Simulation summary

| Compound | Symmetry | Method | Surface energy γ [J/m²] |
|---|---|---|---|
| NbNa$_2$Se$_2$ (0001) | R3m | r²SCAN+rVV10 | 0.49 |